crystal  space group  functional  result
C10H6BrN3S  P-1  r2SCAN+rVV10  linear pressure coefficient of Eg -79.1 meV/GPa; computed derivative of the band gap with respect to ln V 0.86 eV; computed logarithmic volume derivative of the minimum direct bandgap 0.85 eV; bulk modulus (K) 10.9 GPa
monoclinic VCsF₅  C2/c  r2SCAN+U  linear pressure coefficient of Eg -38.9 meV/GPa; computed derivative of the band gap with respect to ln V 0.79 eV; computed logarithmic volume derivative of the minimum direct bandgap 0.86 eV; fractional change in magnetic moment per fractional change in volume 0.02; bulk modulus (K) 20.2 GPa